compound, symmetry, case, theory, remark, result
Pd5Pt2Cu, I4/mmm, -, r2SCAN meta-GGA, -, hyperbolic window width 0.00 eV; ⟨ε_2^inter⟩ (800–2500 nm) 58
Na5NpTe4, Immm, -, r²SCAN+rVV10 shifted to the HSE06 gap, -, calculated absorption edge offset above E_g 0.09 eV; photon energy at which the direct absorption coefficient reaches 10 μm⁻¹ 2.89 eV; absorption coefficient at 589 nm from direct transitions 0.00 per μm; ideal PCE at 0.5 μm absorber thickness (direct transitions only) 10.5 %
AgZn2GaTe4, I-42m, -, r²SCAN+SOC, -, relaxation-time-normalized electrical conductivity of the undoped crystal at 600 K 0.00010 ×10¹⁸ per Ω m s; relaxation-time-normalized electrical conductivity of the undoped crystal at 900 K 0.0058 ×10¹⁸ per Ω m s
Cs2FeTiS4, Fddd, -, r²SCAN+rVV10 shifted to the HSE06 gap, -, calculated absorption edge offset above E_g 0.18 eV; photon energy at which the direct absorption coefficient reaches 10 μm⁻¹ 2.28 eV; absorption coefficient at 589 nm from direct transitions 0.00 per μm; ideal PCE at 0.5 μm absorber thickness (direct transitions only) 9.0 %
bismuth monosulfide, C2/m, at a pressure of 3 GPa, r²SCAN+D3(BJ), -, density of states within about 0.4 eV of the Fermi energy 0.350 states/eV per atom
TlLa2FeO6, P21/c, -, r²SCAN+U, -, formation energy per atom -2.55 eV per atom
V3MoO6, R3, -, r²SCAN+U, without LO-TO splitting, highest-frequency Γ mode without LO–TO splitting 655 1/cm
ZrIr2 contact on CdS(000-1), -, -, r²SCAN with HSE06 band edges, this method failed its lab check, n-type SBH -0.07 eV; p-type SBH 2.23 eV
FeZn, Pmma, -, r2SCAN meta-GGA, -, density of states at the Fermi level 0.41 per eV per atom
Sr4CuAu, P4/mmm, -, r2SCAN meta-GGA, -, calculated density 4.601 g/cm³; ⟨d_NN⟩ 3.296 angstrom; lattice parameter a 5.374 angstrom; c-axis lattice parameter 7.635 angstrom; mean bond length between the Cu site and its 8 nearest neighbours 3.297 angstrom
indium monotelluride, R-3m, -, r²SCAN+rVV10, -, phonon free energy F_ph(50 K) 18 meV per atom; phonon free energy F_ph(100 K) 9 meV per atom; phonon free energy F_ph(200 K) -22 meV per atom; phonon free energy F_ph(298 K) -65 meV per atom; phonon free energy F_ph(600 K) -241 meV per atom; phonon free energy F_ph(1000 K) -534 meV per atom
LiI2Br, P1, -, r²SCAN+rVV10, -, formation energy per atom -0.82 eV per atom
Mg2NbN3, P21/c, -, r2SCAN meta-GGA, -, calculated lowest direct bandgap 1.62 eV
InSb2Se4, C2/m, "C2/m-ordered, unlike-pair fraction 40%", OFR2, -, density of states within about 0.4 eV of the Fermi energy 0.368 states/eV per atom
C14H12N2O4S, P21, -, HSE06 hybrid DFT, -, calculated band gap E_g 3.17 eV
Pd2PtZn2, Cmmm, -, r2SCAN meta-GGA, -, n(Pd 4d) per atom summed over filled states 9.5; occupied Pd 4d band center relative to the Fermi level -2.50 eV; n(Pt 5d) per atom summed over filled states 9.3; occupied Pt 5d band center relative to the Fermi level -3.41 eV; n(Zn 3d) per atom summed over filled states 10; occupied Zn 3d band center relative to the Fermi level -7.25 eV
SrMg5Se6, C2/m, -, SCAN+rVV10, -, electron band mass 0.39 mₑ
SrRuO4, I41/a, -, r2SCAN meta-GGA, -, separation of the two highest valence bands in the VBM spin channel 0.06 eV
YZrSbO6, P-31c, -, r2SCAN meta-GGA, -, n(Sb 5p) per atom summed over filled states 1.0; occupied Sb 5p band centre relative to the VBM -4.15 eV; n(O 2p) per atom summed over filled states 5.0; occupied O 2p band centre relative to the VBM -1.78 eV
ordered CdSe0.25S0.75, Pmn21, positive charge carriers (holes), HSE06+SOC, -, max. power factor/τ (T = 300 K) 8.7 ×10¹⁰ W/(m K² s); max. power factor/τ (T = 600 K) 26 ×10¹⁰ W/(m K² s); max. power factor/τ (T = 900 K) 42 ×10¹⁰ W/(m K² s)
Y4N3S, P63/mmc, -, r2SCAN meta-GGA, -, visible light transmittance of a 10 nm film 93 %; hyperbolic window width 0.43 eV; ⟨ε_2^inter⟩ (800–2500 nm) 13
TlF3, Pnma, at 300 K, r2SCAN meta-GGA, -, grain-interior phonon thermal conductivity parallel to a at 100 nm grain size 2.5 W/m-K; grain-interior phonon thermal conductivity parallel to b at 100 nm grain size 1.8 W/m-K; c-axis lattice thermal conductivity of a single 100 nm grain 1.8 W/m-K
Sr2AuZnN, P21/m, -, r2SCAN meta-GGA, -, elastic stiffness C44 25.5 GPa; elastic stiffness C55 20.6 GPa; elastic stiffness C66 23.8 GPa; elastic stiffness C15 -2.7 GPa; elastic stiffness C25 -1.2 GPa; elastic stiffness C35 6.4 GPa
MgZrPdAl, F-43m, fixed MgZrPdZn cell, rev-vdW-DF2, -, density of states within about 0.2 eV of the Fermi energy 0.443 states/eV per atom; mean carrier speed at the Fermi energy 4.988 10⁵ m/s